First-principles data

According to GW (G0W0@r²SCAN), SrCaO2 (space group R-3m) has a calculated band gap of 5.9 eV.
According to EV93, MnBeSe2 (space group P-4m2) (spins parallel) has a calculated band gap of 0.5 eV.
According to r²SCAN+rVV10, SbOCl (space group P21/c) has a calculated band gap of 3.2 eV.
At the PBEsol level, Ti3RuCu4 (space group P4/mmm) shows a calculated band gap of 0.0 eV.
At the PBEsol level, Mg2Sc6O (space group Fm-3m) (-3% biaxial strain in the (110) plane) shows a calculated band gap of 0.0 eV.
At the r²SCAN+rVV10 level, NaLa2S3 (space group Immm) shows a calculated band gap of 0.0 eV.
At the r2SCAN level, CsTaO3 (space group Cmmm) shows a calculated band gap of 2.4 eV.
According to r2SCAN, IrNi5 (space group P-62m) has a calculated band gap of 0.0 eV.